LiLa4AuO8 in Cmmm (+1.5% uniaxial deformation along [001]) was studied in DFT (PBEsol), where its maximum distance from Au to its first-shell neighbors equals 2.013 angstrom and its average Poisson strain equals -0.323 %.